Calculated properties

HSE06 predicts that TlIn2Br2Cl in I4/mmm, No. 139 has a calculated band-gap energy of 1.70 eV.

HSE06 gives MgZnS2 in Cm, No. 8 a calculated band-gap energy of 3.84 eV.

PBEsol gives CoNiB2 in Amm2 (at 4 GPa) a calculated band-gap energy of 0.00 eV.

GW (G0W0@r2SCAN) predicts that Pb5SnS3Te3 in P3m1, No. 156 has a calculated band-gap energy of 0.82 eV.

HSE06 predicts that Na17Li3H2(CH3)2(CN2)8 in P1, No. 1 has a calculated band-gap energy of 4.95 eV.

HSE06 predicts that CuIn4ScO8 in F-43m (on the lattice of CuIn4AlO8) (remark: doubtful) has a calculated band-gap energy of 0.66 eV.

r2SCAN predicts that BaRuF6 in R-3m, No. 166 has a calculated band-gap energy of 0.58 eV.

HSE06 predicts that ZnNbF6 in P312, No. 149 has a calculated band-gap energy of 2.35 eV.

PBEsol predicts that TiNbMoCu in F-43m, No. 216 has a calculated band-gap energy of 0.00 eV.

r2SCAN gives Sc6Ni2Ga3Sn in I4mm, No. 107 a calculated band-gap energy of 0.00 eV.

HSE06 gives Ba2BeN2 in I4/mmm, No. 139 a calculated band-gap energy of 1.59 eV.

r2SCAN gives La4PtZn2Pd in Pmm2 a calculated band-gap energy of 0.00 eV.